{"compound": "SrGeF4", "space_group": "P4/nmm", "method": "r2SCAN+rVV10", "mean Bader charge (Sr) [e]": 1.74, "mean Bader charge (Ge) [e]": 1.51, "mean Bader charge (F) [e]": -0.81}
{"compound": "Np₂Na₃SbTe₆", "space_group": "C2/m, no. 12", "method": "r2SCAN+rVV10", "electron density of states mass [m_e]": 0.93, "effective density of conduction states at 300 K [per cm³]": 2.3e+19, "distance to the next conduction band of its spin [eV]": 0.01, "hole mass [m_e]": 5.6, "hole density of states mass [m_e]": 5.7, "effective density of valence states at 300 K [per cm³]": 3.4e+20}
{"compound": "TiO", "space_group": "P1", "method": "r2SCAN+U", "hole mass (at 13° from [110]) [m_e]": 2.0, "hole mass (at 19° from the normal to the ab plane) [m_e]": 4.9, "hole mass (at 21° from [1−10]) [m_e]": 9.7}
{"compound": "Sn₄CuPdBa₂", "space_group": "Amm2, no. 38", "method": "DFT (r2SCAN)", "field gradient Vzz (Pd) [×10²¹ V/m²]": -2.50, "field gradient's asymmetry (Pd)": 0.31, "quadrupole coupling size (Pd) [MHz]": 39.9, "highest NQR line (Pd) [MHz]": 11.7, "field gradient Vzz (Cu) [×10²¹ V/m²]": 1.40, "field gradient's asymmetry (Cu)": 0.08}
{"compound": "MgBaGeS₄", "space_group": "P2₁/m, no. 11", "method": "r2SCAN+rVV10", "energy above hull [meV/atom]": 84, "cohesive energy [eV/atom]": 4.29, "density [g/cm³]": 3.57}
{"compound": "In₂PdMg₈", "space_group": "I4/mmm, no. 139", "method": "DFT (r2SCAN)", "resistivity times mean free path along worst axis [×10⁻¹⁶ Ω m²]": 24.2}
{"compound": "Zn₂MgAs₂", "space_group": "P3̄m1, no. 164", "system": "n-type carriers", "method": "r2SCAN with spin–orbit coupling", "remark": "The undoped crystal's own electrons and holes change the coefficient by 10 μV/K or more up to 10¹⁸ per cm³ at 600 K and up to 10¹⁹ at 900 K, and the second set's often at heavier doping and lower temperature too. Those values hang on the gap, and on giving electrons and holes the same relaxation time. r2SCAN usually makes a gap too narrow. HSE06 gives these bands a gap of 0.58 eV", "highest power factor over relaxation time (300 K) [×10¹⁰ W/(m K² s)]": 12, "highest power factor over relaxation time (600 K) [×10¹⁰ W/(m K² s)]": 34, "highest power factor over relaxation time (900 K) [×10¹⁰ W/(m K² s)]": 68}
{"compound": "AgCeKS₃", "space_group": "Cmcm, no. 63", "method": "hybrid DFT (HSE06)", "calculated least direct gap [eV]": 2.10, "calculated band gap with spin-orbit coupling [eV]": 1.81, "calculated least direct gap with spin-orbit coupling [eV]": 1.95}
{"compound": "MnSeTe", "system": "sheet, two layers, parallel, Se over Se", "method": "HSE03", "net moment [μB per atom]": 1.02}
{"compound": "CuLa₂SbS₅", "space_group": "Ima2, no. 46", "method": "DFT (r2SCAN)", "remark": "signs depend on the cell's orientation", "second-harmonic coefficient (d33) [pm/V]": -15.8, "second-harmonic coefficient (d32) [pm/V]": -10.5, "second-harmonic coefficient (d31) [pm/V]": 9.98}
{"compound": "ordered Mg₀.₅Zn₀.₅Ag₃", "space_group": "P4/mmm, no. 123", "method": "DFT (r2SCAN)", "resistivity times mean free path along worst axis [×10⁻¹⁶ Ω m²]": 10.0}
{"compound": "MoBa₃O₆", "space_group": "R3̄, no. 148", "method": "DFT (r2SCAN)", "shear modulus [GPa]": 21.9, "Young's modulus [GPa]": 60.5, "Poisson ratio": 0.38, "density [g/cm³]": 5.45, "hydrostatic bulk modulus [GPa]": 86.5, "universal anisotropy index": 0.85}
{"compound": "TiSn(PO4)2", "space_group": "P21/m", "system": "at 300 K", "method": "DFT (r2SCAN)", "lattice thermal conductivity within one 100 nm grain (a) [W/(m K)]": 2.2, "lattice thermal conductivity within one 100 nm grain (b) [W/(m K)]": 3.0, "lattice thermal conductivity within one 100 nm grain (c) [W/(m K)]": 1.5}
{"compound": "ZnTe", "system": "Cl–Cl complex (ClTe–ClTe)", "method": "DFT (r2SCAN)", "remark": "the host may rearrange around Cl_Te–Cl_Te(-2)", "metastable transition level above valence band (-1/-2) [eV]": 1.52}
{"compound": "SnNiMo", "space_group": "P6₃/mmc, no. 194", "method": "N12-SX", "calculated band gap [eV]": 0.00}
{"compound": "Be₂CaP₂", "space_group": "P3̄m1, no. 164", "system": "at 300 K", "method": "DFT (r2SCAN)", "frequency below which heat is carried (50%) [cm-1]": 145, "frequency below which heat is carried (90%) [cm-1]": 263}
{"compound": "GaHg₂AgS₄", "space_group": "I4̄2m, no. 121", "method": "DFT (r2SCAN)", "rms displacement at 298 K (Ag, c) [Å]": 0.188, "rms displacement at 298 K (Ag, perpendicular to c) [Å]": 0.184, "rms displacement at 298 K (Hg, c) [Å]": 0.186, "rms displacement at 298 K (Hg, perpendicular to c) [Å]": 0.185, "rms displacement at 298 K (Ga, c) [Å]": 0.108, "rms displacement at 298 K (Ga, perpendicular to c) [Å]": 0.114}
{"compound": "Mo₄K₃O₁₂", "space_group": "Im3̄m, no. 229", "method": "DFT (r2SCAN)", "volume [Å³ per atom]": 12.3}
{"compound": "SnCo₂Ti₂", "space_group": "R3̄m, no. 166", "method": "DFT (r2SCAN)", "absorption of a small sphere in water (400 to 700 nm) [μm²/μm³]": 11, "absorption of a small sphere in water (700 to 1350 nm) [μm²/μm³]": 3.5}
{"compound": "FeMnMgS₃", "space_group": "P1, no. 1", "method": "r2SCAN+rVV10", "density [g/cm³]": 3.64, "energy above competing phases [meV/atom]": 27, "cohesive energy [eV/atom]": 4.32, "states at Fermi level [per eV per atom]": 0.07}
{"compound": "Ga₂RhCr", "space_group": "Fm3̄m, no. 225", "method": "DFT (r2SCAN)", "states at the Fermi level [per eV per atom]": 0.47}
{"compound": "PbSn₄S₂Se₃", "space_group": "Imm2, no. 44", "system": "at 3 GPa", "method": "DFT (r2SCAN)", "lowest optical phonon at the zone centre (negative if imaginary) [cm⁻¹]": -80.07}
{"compound": "VCuRbTe₃", "space_group": "P2₁/m, no. 11", "method": "r2SCAN+rVV10", "volume [Å³ per atom]": 29.0}
{"compound": "Co₅Zr", "space_group": "F4̄3m, no. 216", "system": "-3.6% uniaxial strain along [111]", "method": "SevenNet-l3i5 (machine-learned potential)", "energy relative to the unstrained cell [meV/atom]": 10.03, "uniaxial stress, positive in tension [GPa]": -7.246}